| compound | space group | case | theory | remark | result | experimental value |
|---|---|---|---|---|---|---|
| Y2FeGaC | P4/mmm | (001) surface, ending in FeGa over Y2C | r²SCAN | - | electron work function 4.15 eV | - |
| galenobismutite (Bi2PbS4) | - | - | HSE | it relaxed far from the starting structure | incompressibility 29 GPa | bulk modulus = 43.9 GPa (galenobismutite, single crystal, single-crystal X-ray diffraction) |
| Fe | P63/mmc | - | r²SCAN | - | interband contribution to ε2 at 3 eV 15; interband contribution to ε2 at 5 eV 5.1 | - |
| F6NbV | #225 | - | r2SCAN+U | - | absolute value of eQV_zz/h at the vanadium nucleus 2.97 MHz; max. NQR freq. (V) 0.636 MHz; electric field gradient (EFG) Vzz at fluorine nuclei 9.33 ×10²¹ V/m²; EFG asymmetry parameter η at the F site 0.52 | - |
| Ag2Cs3KSb2 | #6 | - | GGA-PBEsol | - | lowest optical-branch frequency at the BZ center (negative for an imaginary mode) 36.29 cm⁻¹ | - |
| Pd3Sn | #139 | (100) surface plane, 6.1 Å film | GGA-PBEsol | - | electron work function 4.72 eV | - |
| AgIn5Se8 | #111 | antisite indium on the silver sublattice, in the growth that favours it most | r2SCAN+rVV10 with HSE06 band edges | further charges may be stable | formation energy at the VBM for charge state +2 -1.64 eV; formation energy at the VBM for charge state +1 -0.52 eV; formation energy at the VBM for charge state 0 0.65 eV | - |
| Mo2Se6Ti | #156 | antimony-for-selenium substitution (site 6 of 6), 1 in 24 | rVV10 | - | energy of substitution 1.74 eV | - |